First-principles data

compound, symmetry, functional, result
K-Pt-Zn compound KPt2Zn3, No. 191, r2SCAN, mass density 9.10 g/cm3; cohesive energy Ec 3.19 eV/atom; N(EF) 0.33 per eV per atom
GdW3(CN)N4, Cm, r2SCAN, mass density 9.78 g/cm3; E_compound − E_competing phases 338 meV/atom; cohesive energy Ec 6.44 eV/atom; N(EF) 0.09 per eV per atom